## BaGe4O9 (P321)
r2SCAN, quasi-harmonic to first order, at constant pressure, with the electrons' part, if any results
heat capacity at constant pressure at 300 K by r2SCAN: 252 J/(mol K)